First-principles data

Ba₂ZnN₂ [I4/mmm] by r2SCAN shifted to the HSE06 gap → calculated onset above band gap 0.30 eV, efficiency of an ideal solar cell 0.5 μm thick by direct absorption 23.8 %
HgGaAlTe₄ [I4̄] by r2SCAN shifted to the HSE06 gap with spin–orbit coupling → calculated onset above band gap 0.13 eV, onset of direct absorption at 10 per μm 2.41 eV, direct absorption at 589 nm 2.4 per μm, efficiency of an ideal solar cell 0.5 μm thick by direct absorption 25.4 %
Li₈NbO₆ [P1̄] by r2SCAN shifted to the HSE06 gap → calculated onset above band gap 0.10 eV, onset of direct absorption at 10 per μm 6.08 eV, direct absorption at 589 nm 3.1 per μm, efficiency of an ideal solar cell 0.5 μm thick by direct absorption 13.2 %
C28H26N2Te2 [P-1] by r2SCAN+rVV10 shifted to the HSE06 gap → calculated onset above band gap 0.00 eV, onset of direct absorption at 10 per μm 2.27 eV, efficiency of an ideal solar cell 0.5 μm thick by direct absorption 23.7 %